Simulation summary

- NiCoO₃ [R3̄, #148]: r2SCAN lowest plasma frequency of any direction 1.49 eV, highest plasma frequency of any direction 1.72 eV, plasma frequency along a 1.72 eV, plasma frequency along b 1.72 eV, plasma frequency along c 1.49 eV, root-mean-square Fermi velocity 1.60 10⁵ m/s